Simulation summary

We ran r2SCAN meta-GGA on FeCrB metallic glass (atomic ratio Fe:Cr:B = 79:5:16) (remark: a learned potential made the glass) and found that its mass density (ρ) is 7.351 g/cc, its mean coordination number (MCN) is 12.315, its average bond distance is 2.504 Å and its formation energy E_f is 0.080 eV atom⁻¹.
We ran r2SCAN meta-GGA on Suzuki phase Li₆MgBr₈ and found that its calculated density is 3.54 g/cc, its energy above the convex hull of competing phases is 4 meV/atom and its atomization energy per atom is 3.19 eV atom⁻¹.
When CsBaAu₂Sb₂ (space group #164) is calculated with r²SCAN+rVV10, the calculated density is 7.44 g/cc, the energy above the convex hull of competing phases is 33 meV/atom, the atomization energy per atom is 3.46 eV atom⁻¹ and the DOS at the Fermi level is 0.23 per eV per atom.
When YThN₂ (space group #166) is calculated with r2SCAN meta-GGA, the calculated density is 9.04 g/cc, the energy above the convex hull of competing phases is 31 meV/atom, the atomization energy per atom is 6.73 eV atom⁻¹ and the DOS at the Fermi level is 0.27 per eV per atom.
We ran r2SCAN meta-GGA on PbSiO₄ (space group #113) and found that its calculated density is 7.811 g/cc, its mean nearest-neighbor separation is 1.844 Å, its unit-cell parameter a is 4.550 Å, its length of lattice vector c is 6.146 Å and its mean distance between the lead site and the 6 closest atoms is 2.137 Å.
We ran r2SCAN meta-GGA on CuSCN (space group #186) and found that its calculated density is 2.98 g/cc, its energy above the convex hull of competing phases is 286 meV/atom and its atomization energy per atom is 4.68 eV atom⁻¹. When CuSCN (phase not stated) is measured, the density is 2.84 g/cm³.
When Cd₄SeSPo₂ (space group #82) is calculated with HSE06 hybrid DFT, the calculated density is 6.280 g/cc, the mean nearest-neighbor separation is 2.670 Å, the unit-cell parameter a is 6.393 Å, the length of lattice vector c is 12.66 Å, the average distance d_avg from S to the 4 nearest atoms is 2.574 Å and the average distance d_avg from Se to the 4 nearest atoms is 2.675 Å.
When GeS (space group P21/c) is calculated with r²SCAN+rVV10, the calculated density is 4.04 g/cc and the atomization energy per atom is 3.83 eV atom⁻¹. Measurements on GeS (Pnma) find a cohesive energy of 715 kJ/mol (heats of formation). Measurements on GeS (amorphous) find a density of 3.31 g/cm³ (red-brown form, specific gravity).
We ran r²SCAN+rVV10 on a-Ta–W–Ge–O (15.2 at.% Ta, 9.4 at.% W, 3 at.% Ge and 72.3 at.% O) (remark: a learned potential made the glass) and found that its mass density (ρ) is 6.041 g/cc, its Young's modulus is 53.263 GPa, its average coordination number of the cations is 5.199, its average bond distance is 1.896 Å and its formation energy E_f is -2.585 eV atom⁻¹.
We ran r2SCAN meta-GGA on Mg₄TeS₃ (space group #215) and found that its calculated density is 2.660 g/cc, its mean nearest-neighbor separation is 2.511 Å, its unit-cell parameter a is 5.852 Å, its average distance d_avg from Te to the 4 nearest atoms is 2.700 Å and its average distance d_avg from S to the 4 nearest atoms is 2.484 Å.
When amorphous In69Ga21Al10 oxide is calculated with r²SCAN+rVV10 (remark: a learned potential made the glass), the mass density (ρ) is 6.19 g/cc.
When amorphous Hf50Ba24Si18Zr8 oxynitride with 22% N is calculated with r²SCAN+rVV10 (remark: a learned potential made the glass), the mass density (ρ) is 6.89 g/cc.